Task: estimate the PBE result for half-Heusler MnNiSb.
Answer: cell volume 206.3 Å³, number of formula units Z 4 and volume per atom 17.19 Å³